La4Co3Ga16 (P4/mmm, no. 123) / r2SCAN / distance to the convex hull: 68 meV atom⁻¹ / cohesive energy Ec: 3.74 eV atom⁻¹ / N(EF): 0.19 per eV per atom / Sommerfeld parameter γ from the bare DOS at EF: 10.3 mJ/(mol K²) / ρ: 7.10 g/cm^3